Computed values

Task: estimate the PET-OMat-S (machine-learned potential) result for Ge₃Sn in P2/m, monoclinic.
Answer: cell volume V 216.2 Å³ and number of formula units Z 2

Q: What does DFT (LDA) give for AlNb2Mo3 in Cmmm?
A: The volume of the conventional unit cell (Z = 2) is 187.9 Å³ and the volume per atom is 15.66 Å³.

Task: estimate the DFT (r2SCAN) result for HfZrC₂ in P4/mmm, tetragonal.
Answer: unit-cell volume 51.12 Å³ and number of atoms in the cell 4

Q: What does DFT-PBEsol give for Hg₂SSe in P3m1, trigonal?
A: The unit cell volume is 109.0 Å³, the number of atoms in the cell is 4 and the volume per atom is 27.25 Å³.

Q: What does hybrid DFT (HSE06) give for BaSrZn2O4 in Amm2?
A: The volume of the unit cell is 235.0 Å³, the number of formula units Z is 2 and the volume per atom is 14.69 Å³.

Q: What does DFT-PBEsol give for Ga₅In₃As₈ in P3m1, trigonal?
A: The conventional cell volume (16 atoms) is 395.4 Å³.

Task: estimate the AM05 result for Ga5P4As in R3m.
Answer: unit cell volume (hexagonal axes) 632.6 Å³ and number of formula units Z 3

Q: What does revTPSS give for defect chalcopyrite cadmium thiogallate?
A: The conventional cell volume is 320.7 Å³ and the number of atoms in the cell is 14.

Task: estimate the DFT (r2SCAN) result for In₅BP₆ in Cm, monoclinic.
Answer: volume of the unit cell (24 atoms) 547.5 Å³

Q: What does DFT (r2SCAN) give for ThScSn in P63/mmc?
A: The volume of the unit cell (6 atoms) is 156.1 Å³ and the volume per atom is 26.02 Å³.

Task: estimate the MACE-MPA-0 (machine-learned potential) result for Rb6OTe2 in Fm-3m.
Answer: volume of the unit cell (36 atoms) 1426 Å³ and volume per atom 39.60 Å³

Q: What does PBE+D3(BJ) give for SnCdS₂ in Cm, monoclinic?
A: The volume of the unit cell (8 atoms) is 176.3 Å³ and the volume per atom is 22.03 Å³.

Task: estimate the Stillinger-Weber (force field) result for Zn2SeTe in P3m1.
Answer: volume of the unit cell 102.6 Å³ and number of formula units Z 1

Q: What does PET-MAD-S 1.6 (machine-learned potential) give for SrLaCu₂Sb₂ in P3̄m1, trigonal?
A: The conventional cell volume (Z = 1) is 151.8 Å³.

Q: What does DFT-PBEsol give for Y₅SbBi₄ in I4/m, tetragonal?
A: The unit cell volume (20 atoms) is 599.5 Å³ and the volume per atom is 29.98 Å³.

Task: estimate the PET-OMat-S (machine-learned potential) result for ZrSiC₂ in R3m, rhombohedral.
Answer: conventional cell volume (hexagonal axes, 12 atoms) 162.7 Å³

Task: estimate the DFT-PBEsol result for disodium oxide in Fm3̄m, cubic.
Answer: cell volume V (Z = 4) 170.0 Å³

Task: estimate the MACE-MPA-0 (machine-learned potential) result for Sr3Ru2SnO9 in Cmmm.
Answer: conventional cell volume (Z = 2) 392.2 Å³ and volume per atom 13.07 Å³

Q: What does DFT (r2SCAN) give for hcp yttrium in P6₃/mmc, hexagonal?
A: The volume of the conventional unit cell is 66.89 Å³ and the number of atoms in the cell is 2.

Q: What does SevenNet-l3i5 (machine-learned potential) give for Zr2GeSiO8 in Cmmm?
A: The conventional cell volume is 265.6 Å³ and the number of formula units Z is 2.

Q: What does DFT-PBE give for BPSe₄ in I4̄, tetragonal?
A: The unit cell volume is 289.0 Å³ and the number of formula units Z is 2.

Task: estimate the HSE12s result for Hf₃Nb₃CoSb₂ in P6̄2m, hexagonal.
Answer: cell volume V 170.9 Å³, number of formula units Z 1 and volume per atom 18.98 Å³

Task: estimate the PET-OMat-S (machine-learned potential) result for C14 TiZn2 in P63/mmc.
Answer: unit cell volume 182.4 Å³ and number of formula units Z 4

Q: What does SevenNet-0 (machine-learned potential) give for BaSrRu₂O₆ in Imm2, orthorhombic?
A: The cell volume V is 260.9 Å³ and the number of formula units Z is 2.

Q: What does r²SCAN+rVV10 give for Ba3MnPuS6 in R-3c?
A: The unit-cell volume (hexagonal axes) is 1701 Å³ and the number of formula units Z is 6.

Q: What does PET-MAD-S 1.6+D3(BJ) (machine-learned potential) give for In₂Ga₂S₃Se in P3m1, trigonal?
A: The unit cell volume is 196.3 Å³ and the number of atoms in the cell is 8.

Q: What does PET-OMat-S (machine-learned potential) give for silver antimony selenide in R3̄m, rhombohedral?
A: The conventional cell volume (hexagonal axes) is 290.1 Å³ and the number of formula units Z is 3.

Task: estimate the DFT-PBEsol result for Mg2SnTiO6 in P4/mmm.
Answer: unit cell volume (10 atoms) 118.6 Å³ and volume per atom 11.86 Å³

Q: What does vdW-DF3-opt2 give for Ca₆S₅Se in C2/m, monoclinic?
A: The volume of the unit cell is 554.3 Å³ and the number of formula units Z is 2.

Task: estimate the AM05 result for B2 ScRh in Pm-3m.
Answer: cell volume 32.30 Å³ and number of atoms in the cell 2

Q: What does rev-vdW-DF2 give for W₅Se₂ in I4/mmm, tetragonal?
A: The unit cell volume (14 atoms) is 243.3 Å³.

Task: estimate the DFT (r2SCAN) result for Zr3Ag4 in I4/mmm.
Answer: unit cell volume (Z = 2) 273.6 Å³